DFT results

Q: What does r²SCAN with HSE06 band edges give for a substitutional iodine impurity in cubic carbon [Fd-3m]?
A: The zero-phonon line for electron capture in charge state +2 is 3.30 eV, the lattice reorganization energy λ (e⁻ capture, initial q = +2) is 0.40 eV, the avg. phonon energy (e⁻ capture at q = +2) is 99 meV, the lower-bound Huang-Rhys factor for capture of an electron by the defect with charge +2 is 4.0, the classical electron capture barrier ΔE_b (initial charge +2) is 5.22 eV and the emission maximum assuming radiative electron capture by a center of charge +2 is 2.90 eV.

Q: What does r²SCAN with HSE06 band edges give for fluorine substituting for oxygen in monoclinic zinc pyroarsenate [C2/c] (Wyckoff position 8f (0.05, 0.35, 0.44))?
A: The ZPL position for hole capture by a center of charge -1 is 2.12 eV, the E_rel (h⁺ capture at q = -1) is 1.09 eV, the classical hole capture barrier (q = -1) is 0.24 eV and the luminescence peak if a centre of charge -1 captures a hole radiatively is 1.03 eV.

Task: estimate the r²SCAN+rVV10 with HSE06 band edges result for a phosphorus vacancy in hexagonal SrIn2P2 [P63/mmc].
Answer: zero-phonon line for electron capture in charge state 0 0.60 eV, lattice reorganization energy λ (e⁻ capture, initial q = 0) 0.29 eV, avg. phonon energy (e⁻ capture at q = 0) 19 meV, lower-bound Huang-Rhys factor for capture of an electron by the defect with charge 0 15.4, classical electron capture barrier ΔE_b (initial charge 0) 0.08 eV and emission maximum assuming radiative electron capture by a center of charge 0 0.31 eV

Q: What does r²SCAN with HSE06 band edges give for a phosphorus vacancy in chalcopyrite magnesium silicon diphosphide [I-42d]?
A: The ZPL position for hole capture by a center of charge 0 is 1.13 eV, the E_rel (h⁺ capture at q = 0) is 0.29 eV, the mean phonon energy ħω for hole capture at q = 0 is 31 meV, the lower bound on the HR factor for hole capture at charge 0 is 9.5, the classical hole capture barrier (q = 0) is 0.59 eV and the luminescence peak if a centre of charge 0 captures a hole radiatively is 0.83 eV.

Q: What does r²SCAN+rVV10 with HSE06 band edges give for tellurium on the zinc site in tetragonal ordered Hg0.5Zn0.5Te [P-4m2] (remark: further charges may be stable)?
A: The zero-phonon line for electron capture in charge state +1 is 0.72 eV, the lattice reorganization energy λ (e⁻ capture, initial q = +1) is 0.37 eV, the avg. phonon energy (e⁻ capture at q = +1) is 13 meV, the lower-bound Huang-Rhys factor for capture of an electron by the defect with charge +1 is 28.9, the classical electron capture barrier ΔE_b (initial charge +1) is 0.08 eV and the emission maximum assuming radiative electron capture by a center of charge +1 is 0.35 eV.

Q: What does r²SCAN+rVV10 with HSE06 band edges give for germanium substituting for arsenic in stibioclaudetite (SbAsO3) (remark: further charges may be stable)?
A: The zero-phonon line for electron capture in charge state 0 is 2.72 eV, the lattice reorganization energy λ (e⁻ capture, initial q = 0) is 0.86 eV, the avg. phonon energy (e⁻ capture at q = 0) is 64 meV, the lower-bound Huang-Rhys factor for capture of an electron by the defect with charge 0 is 13.6, the classical electron capture barrier ΔE_b (initial charge 0) is 1.00 eV and the emission maximum assuming radiative electron capture by a center of charge 0 is 1.86 eV.

Task: estimate the r²SCAN+rVV10 with HSE06 band edges result for samarium substituting for indium in monoclinic Li2In2SiSe6 [Cc] (Wyckoff site 4a, x = 0.34, y = 0.07, z = 0.01).
Answer: zero-phonon line for electron capture in charge state +1 2.20 eV, lattice reorganization energy λ (e⁻ capture, initial q = +1) 0.78 eV, avg. phonon energy (e⁻ capture at q = +1) 24 meV, lower-bound Huang-Rhys factor for capture of an electron by the defect with charge +1 32.5, classical electron capture barrier ΔE_b (initial charge +1) 0.64 eV and emission maximum assuming radiative electron capture by a center of charge +1 1.42 eV

Q: What does r²SCAN with HSE06 band edges give for an oxygen vacancy in monoclinic RbZn4(BO3)3 [P2/c] (at (x, y, z) = (0.04, 0.25, 0.89), Wyckoff 4g) (remark: further charges may be stable)?
A: The ZPL position for hole capture by a center of charge +1 is 2.45 eV and the E_rel (h⁺ capture at q = +1) is 2.18 eV.